DFT results

We ran r²SCAN on hexagonal LuZrCu2Ga2 (#187) and found that its volume of the unit cell (Z = 1) is 103.6 Å³ and its volume per atom is 17.26 Å³.
When tetragonal SrNi2Ge2 (#139) is calculated with PBE, the volume of the unit cell (10 atoms) is 182.2 Å³.